| Formula | Space group | Case | Functional | Result |
|---|---|---|---|---|
| AgCu2In | P-6m2 | - | PBEsol | (ρλ)_c 10.31 10⁻¹⁶ Ω m² |
| Pd2BC2 | I4/mmm | - | PBEsol | (ρλ)_c 16.30 10⁻¹⁶ Ω m² |
| rutile IrO2 | - | - | PBEsol | (ρλ)_c 15.15 10⁻¹⁶ Ω m² |
| hexagonal WC | - | - | PBE | (ρλ)_c 28.53 10⁻¹⁶ Ω m² |
| LuCdGe | P63mc | - | PBEsol | (ρλ)_c 16.12 10⁻¹⁶ Ω m² |
| Ta2WCN2 | P-6m2 | - | r2SCAN | (ρλ)_c 204.1 10⁻¹⁶ Ω m² |
| NiZn3 | P4/mmm | lattice fixed to that of NiCu3 | PBEsol | (ρλ)_c 6.122 10⁻¹⁶ Ω m² |
| SrZn5 | P6/mmm | - | PBEsol | (ρλ)_c 10.97 10⁻¹⁶ Ω m² |
| rock-salt ZrC | Fm-3m | +1.5% biaxial strain in the (001) plane | PBEsol | (ρλ)_c 32.64 10⁻¹⁶ Ω m²; energy relative to the unstrained structure 9.411 meV/atom; average in-plane stress (σ_xx + σ_yy)/2 (tensile > 0) 7.664 GPa |
| TaP | P63/mmc | on the lattice of VP | r2SCAN | (ρλ)_c 13.50 10⁻¹⁶ Ω m² |
| hexagonal ReB2 | P63/mmc | -1% uniaxial strain along [0001] | PBEsol | (ρλ)_c 6.326 10⁻¹⁶ Ω m²; energy relative to the unstrained structure 3.020 meV/atom; tension-positive uniaxial stress -10.72 GPa |
| hexagonal close-packed Sn | - | - | PBE+D3(BJ) | (ρλ)_c 6.664 10⁻¹⁶ Ω m²; total energy relative to the beta-tin structure 16.36 meV/atom |
| HfZrC2 | P4/mmm | (1+1) SL | RPBE | (ρλ)_c 29.57 10⁻¹⁶ Ω m² |
| CaIrSi3 | I4mm | lattice fixed to that of LaIrSi3 | PBEsol | (ρλ)_c 12.84 10⁻¹⁶ Ω m² |
| BaRu2P2 | I4/mmm | - | r2SCAN | (ρλ)_c 34.56 10⁻¹⁶ Ω m² |
| RuO2 | P42/mnm | +1.5% biaxial strain in the (001) plane | PBEsol | (ρλ)_c 11.23 10⁻¹⁶ Ω m²; energy relative to the unstrained structure 5.869 meV/atom; average in-plane stress (σ_xx + σ_yy)/2 (tensile > 0) 5.868 GPa |